Computed values

r²SCAN predicts that WCrMnGa (space group F-43m) has a density of electronic states at εF of 0.77 per eV per atom.
r²SCAN predicts that NiPd3Cu2 (space group Cmmm) has a density of electronic states at εF of 0.44 per eV per atom.
r²SCAN predicts that hexagonal Ba₃Al₅ (space group P6₃/mmc) has a density of electronic states at εF of 0.42 per eV per atom.
r²SCAN gives monoclinic Ti₈GeSb₂ (space group C2/m) a density of electronic states at εF of 0.63 per eV per atom.
r²SCAN gives orthorhombic Pt₃Cu₄Zn (space group Immm) a density of electronic states at εF of 0.33 per eV per atom.
r²SCAN predicts that orthorhombic La₃Ir (space group Pnma) has a density of electronic states at εF of 0.98 per eV per atom.
r²SCAN gives monoclinic Mo₂Ni₈Pd (space group C2/m) a density of electronic states at εF of 1.06 per eV per atom.
r²SCAN predicts that hexagonal CaY₃ (space group P-6m2) has a density of electronic states at εF of 0.72 per eV per atom.
r²SCAN predicts that orthorhombic Zr₆CrRu₅ (space group Immm) has a density of electronic states at εF of 0.46 per eV per atom.
r²SCAN gives orthorhombic Y₂Ni₂Al (space group Immm) a density of electronic states at εF of 0.58 per eV per atom.
r2SCAN+rVV10 predicts that hexagonal RbMo₃Te₃ (space group P6₃/m) has a density of electronic states at εF of 0.12 per eV per atom.
r²SCAN gives MgHfCo2 (space group P4/mmm) a density of electronic states at εF of 0.29 per eV per atom.